Computed values

| compound | symmetry | case | theory | remark | result | observed |
|---|---|---|---|---|---|---|
| PtB (platinum monoboride) | P-3m1, no. 164 | (10-10) surface, terminated by PtB over PtB | DFT-r2SCAN | - | surface energy per unit area 1.63 J/m² | - |
| CaEuFe4Si4 | Cmmm, no. 65 | (010) in-plane biaxial strain of -2% | DFT-PBEsol | - | largest Fe–ligand distance in the first coordination shell 2.259 Å; perpendicular strain ε_⊥ along the (010) normal 2.660 % | - |
| FeGaN2 | I-42d, no. 122 | - | DFT-HSE06 | - | calculated smallest valence-to-conduction band separation at the same k-point 3.45 eV; calculated energy gap including spin-orbit interaction 3.13 eV | - |
| Au2BrCl3Cs6 | C2/m, no. 12 | - | r²SCAN+rVV10 | - | formation energy -1.56 eV per atom | - |
| fluorite-type NiSi2(111)/tetragonal InBi(001), coincidence cell 2 | - | - | r²SCAN+rVV10 | - | interface separation energy 0.656 J/m²; minimum interfacial distance 2.74 Å; contact potential difference Φ(NiSi2) − Φ(InBi) 0.361 eV | - |
| AlLa3O6 | Cmc21, no. 36 | Mg_La, Wyckoff 8b, (x, y, z) = (0.19, 0.39, 0.04) | r²SCAN with HSE06 band edges | further charges may be stable | emission linewidth at 300 K for electron capture by the 0 charge state 0.80 eV | - |
| CoSbSe | P2/m, no. 10 | - | DFT-r2SCAN | - | volume per atom 18.9 Å³/atom | - |
| RuSi6V2 | C2, no. 5 | - | DFT-r2SCAN | - | magnetic moment per atom 0.00 Bohr magnetons per atom | - |
| AsSc6Sn2 | P-62m, no. 189 | - | DFT-r2SCAN | - | average interband ε₂ between 800 and 2500 nm 23 | - |
| BiO(NO3) (bismuthyl nitrate) | Aem2, no. 39 | - | r²SCAN+rVV10 | - | minimum N–O interatomic distance 1.19 Å; minimum Bi–O interatomic distance 2.23 Å | - |
| Ti host with Ga solute at T = 750 K | - | - | DFT-r2SCAN | - | grain boundary segregation free energy -0.239 eV; E_seg at the most stable site -0.183 eV; solute misfit volume -3.823 Å³ | - |
| As4GeSTe6 | P-3m1, no. 164 | - | r²SCAN+rVV10 | - | formation energy -0.02 eV per atom | - |
| epsilon-Au3In | - | - | DFT-r2SCAN | - | calculated energy gap including spin-orbit interaction 0.00 eV | - |
| Al5NP4 | R3m, no. 160 | - | DFT-r2SCAN | - | formation energy -0.70 eV per atom | - |
| HgRuBr6 | C2/m | - | DFT-HSE06 | - | calculated smallest valence-to-conduction band separation at the same k-point 1.57 eV | - |
| Cl2O3RbSeY (011) | P-1, no. 2 | terminated by Cl over O | DFT-r2SCAN | - | surface relaxation Δz of the outer Cl atoms (relative to the slab center, outward positive) -0.01 Å | - |
| Fe4GeSiV2 | P4/mmm, no. 123 | - | r²SCAN+DMFT at 600 K with a fixed double counting | with mostly assumed scattering | paramagnetic DMFT electronic thermal conductivity at 600 K 8.5 W/mK | - |
| CuY2Zn2 (20-1) | C2/m, no. 12 | terminated by Y2Zn over Zn | DFT-r2SCAN | - | surface relaxation Δz of the outer Zn atoms (relative to the slab center, outward positive) -0.19 Å; surface relaxation Δz of the outer Y atoms (relative to the slab center, outward positive) -0.10 Å | - |
| β-Ga2O3/β-Al1.25Ga0.75O3 on β-Al0.25Ga1.75O3(010) | - | - | a dielectric-dependent hybrid+SOC | - | conduction band offset ΔE_c (positive if lower in β-Ga2O3) 1.297 eV; calculated energy gap of β-Ga2O3 5.107 eV; calculated energy gap of β-Al1.25Ga0.75O3 6.448 eV | - |
| F5InKLi | C2/c, no. 15 | - | DFT-r2SCAN | - | Li quadrupolar coupling constant C_Q (absolute value) 0.031 MHz; highest nuclear quadrupole resonance frequency of lithium 0.016 MHz; V_zz at the In nucleus 5.69 ×10²¹ V/m²; η of the EFG at In 0.37; In quadrupolar coupling constant C_Q (absolute value) 106 MHz; highest nuclear quadrupole resonance frequency of indium 17.5 MHz | - |
| cubic AlAs(100) on a cubic GaAs(100) substrate, coincidence cell 2 | - | - | r²SCAN+rVV10 with HSE06 band edges | - | valence band offset ΔE_v (positive if lower in GaAs) -0.613 eV; conduction band offset ΔE_c (positive if lower in GaAs) 0.0611 eV | the interface of AlAs with GaAs: valence band offset 0.4 eV (GaAs's edge is the higher, GaAs-AlAs sequence; reverse sequence differs); the interface of GaAs with AlAs: conduction band offset 0.29 eV (AlAs's edge is the higher, 300 K) |
| AgGa5S8 | F-43m, no. 216 | - | DFT-HSE06 | - | calculated min. direct gap 1.183 eV | - |
| AmO6PuRa2 | Fm-3m, no. 225 | - | DFT-r2SCAN | - | minimum Pu–O interatomic distance 2.17 Å; minimum Am–O interatomic distance 2.27 Å; minimum Ra–O interatomic distance 3.14 Å | - |
| SrLa2O4 | Fd-3m | Sr on La's site | r²SCAN with HSE06 band edges | further charges may be stable | E_ZPL (electron capture, initial charge 0) 4.26 eV; relaxation energy for electron capture in charge state 0 0.86 eV; mean phonon energy ħω for electron capture at q = 0 41 meV; Huang–Rhys factor S (lower bound, electron capture, q = 0) 20.7; classical barrier height E_b for radiationless electron capture at defect charge 0 3.39 eV; peak emission energy E_em for electron capture at charge 0 (if radiative) 3.40 eV | - |